First-principles data

1. monoclinic Cu₃F₆KO₈P₃ [C2/c]: r2SCAN+U magnetization 0.13 T
2. hexagonal As₃Ga₃La₁₀ [P6̄2m]: DFT (r2SCAN) magnetization 0.018 T, spin polarisation at the Fermi level -11 %